Compound & Symmetry & Theory & Result \\
\hline
Sc2NiIr & Fm-3m & r2SCAN & volume of the unit cell 258.6 Å³; number of atoms in the cell 16 \\
Si3Ge2Sn & P3m1 & PBEsol & unit-cell volume (6 atoms) 139.4 Å³; volume per atom 23.23 Å³ \\
Al12Pt7Sr2 & P-6 & r2SCAN & unit cell volume (21 atoms) 362.9 Å³; volume per atom 17.28 Å³ \\
BaNiZn2Ga & P4/mmm & r2SCAN & unit cell volume (5 atoms) 104.7 Å³ \\
Mg4BeSe5 & I-4 & PBEsol+D3(BJ) & cell volume 465.3 Å³; number of formula units Z 2 \\
GeSi3O8 & Cmmm & PET-OMat-S (machine-learned potential) & conventional cell volume 202.8 Å³; number of atoms in the cell 24 \\
Pd8Te & I4/mmm & r2SCAN & cell volume V (Z = 2) 280.3 Å³; volume per atom 15.57 Å³ \\
alpha-Ta5Si3 & I4/mcm & PET-OMat-S (machine-learned potential) & cell volume V 513.1 Å³; number of formula units Z 4 \\
RhRu5 & P-6m2 & PBE & unit cell volume (6 atoms) 83.18 Å³ \\
MgAu2GeSe4 & I-42m & PET-MAD-S 1.6 (machine-learned potential) & unit cell volume (Z = 2) 404.8 Å³; volume per atom 25.30 Å³ \\
Bi2Te5 & C2/m & GFN1-xTB (tight binding) & cell volume V 416.6 Å³; number of atoms in the cell 14; volume per atom 29.76 Å³ \\
Cs2PtF6 & Fm-3m & r2SCAN & unit cell volume (Z = 4) 731.5 Å³ \\
VSnCaF6 & P-31c & r²SCAN+U & volume of the unit cell (Z = 2) 279.5 Å³ \\
V2MnC & P63/mmc & r2SCAN & cell volume 96.08 Å³; number of formula units Z 2 \\
Co2TiZr2Si3 & Cmc21 & r2SCAN & cell volume 472.9 Å³; number of formula units Z 4; volume per atom 14.78 Å³ \\
Ga2MgSe4 & P-3m1 & HSE06+D3 & unit-cell volume 162.0 Å³; number of formula units Z 1; volume per atom 23.14 Å³ \\
In5Co2Mg4 & P2/m & r2SCAN & conventional cell volume 222.8 Å³; number of atoms in the cell 11 \\
SrGe2Te3 & P-3m1 & rSCAN & unit-cell volume 183.3 Å³; number of formula units Z 1 \\
YTlS2 & R-3m & SevenNet-l3i5 (machine-learned potential) & cell volume V (hexagonal axes) 320.2 Å³; number of atoms in the cell 12; volume per atom 26.68 Å³ \\
TaNbSe2S4 & P21/m & r²SCAN+rVV10 & unit cell volume 314.9 Å³; number of formula units Z 2 \\
Ge2As2S2Te3 & R3m & rVV10 & cell volume V (hexagonal axes, 27 atoms) 722.0 Å³ \\
SnPtSe & Pca21 & PBEsol & volume of the unit cell 246.5 Å³; number of formula units Z 4 \\
HgF2 & Fm-3m & PW91 & volume of the conventional unit cell 178.8 Å³; number of atoms in the cell 12 \\
TaIrO4 & Pmn21 & MACE-MPA-0 (machine-learned potential) & unit-cell volume (Z = 2) 139.8 Å³ \\